[r2SCAN meta-GGA] Co3GaSn5 in C2/m: volume magnetization μ0M = 0.072 T, spin polarization P at the Fermi energy = 59 %
[r2SCAN meta-GGA] CeRh3B2 in P6/mmm: volume magnetization μ0M = 0.14 T, spin polarization P at the Fermi energy = 7 %; vs experimental value: saturation moment per atom 0.067 μB (CeCo3B2 type, 4.2 K)
[r²SCAN+rVV10] Hg3PuS2Cl6 in C2/m: volume magnetization μ0M = 0.14 T
[r2SCAN meta-GGA] La5Si3 in P63/mcm: volume magnetization μ0M = 0.12 T, spin polarization P at the Fermi energy = 34 %
[r2SCAN meta-GGA] NaPuS2 in R-3m: volume magnetization μ0M = 0.61 T
[r²SCAN+rVV10] Tl2CrNp2S6 in C2/m: volume magnetization μ0M = 0.40 T
[r²SCAN+U] Cs2KVF6 in R-3m: volume magnetization μ0M = 0.13 T
[r2SCAN meta-GGA] Ba5Ca7 in Pmm2: volume magnetization μ0M = 0.002 T, spin polarization P at the Fermi energy = 7 %
[r2SCAN meta-GGA] Ca3Pa2PuP6 in C2/m: volume magnetization μ0M = 0.23 T, spin polarization P at the Fermi energy = 61 %
[r2SCAN meta-GGA] Ba4Cr2NbS9 in P321: volume magnetization μ0M = 0.050 T
[r2SCAN meta-GGA] Y3Fe7Al2 in R-3m: volume magnetization μ0M = 0.79 T, spin polarization P at the Fermi energy = -32 %
[r²SCAN+rVV10] NpHBr5 in C2/c: volume magnetization μ0M = 0.16 T